First-principles data

compound  symmetry  functional  result
Cs<sub>2</sub>TlInF<sub>6</sub>  Fm-3m  DFT (r2SCAN)  average QTAIM atomic volume of Cs 36.8 Å³; average QTAIM atomic volume of Tl 26.9 Å³; average QTAIM atomic volume of In 11.0 Å³; average QTAIM atomic volume of F 16.7 Å³
LaHf2Ir2  I4/mmm  DFT (r2SCAN)  number of electrons in occupied 5d states per Ir atom 7.9; E<sub>F</sub>-referenced center of mass of the occupied Ir 5d partial DOS -3.12 eV